crystal & space group & case & theory & largest Si–ligand distance in the first coordination shell [Å] & ε⊥ (normal to the (010) plane) [%] \\
\hline
ordered Ge₀.₇₅Si₀.₂₅ & Pmma & -1.5% biaxial strain in the (010) plane & DFT-r2SCAN & 2.400 & 0.684 \\